Li2MnBr4 [Cmmm], Pt substituting for Li, 1 in 8 by mTASK -> theoretical E_gap (HOMO-LUMO) 1.508 eV
ZrCrAl4 [Pmma] by r2SCAN meta-GGA -> D(EF) 0.39 per eV per atom
boron nitride [#194] by r2SCAN+rVV10 -> net magnetization 0.00 μ_B/atom
Mg2Ni5AlB2 [P4/mbm] by r2SCAN meta-GGA -> Bader partial charge averaged over Mg sites 1.62 e, Bader partial charge averaged over Ni sites -0.78 e, Bader partial charge averaged over Al sites 1.59 e, Bader partial charge averaged over B sites -0.46 e